Simulation summary

According to r²SCAN with HSE06 band edges, a native O interstitial ($\mathrm{O_{i}}$) in In(SeO$_3$)(OH) in No. 2 (remark: further charges may be stable) has a trap level E$_t$ − E$_v$ (-2/0) of 3.48 eV and a trap depth E$_c$ − E$_t$ (-2/0) of 1.69 eV.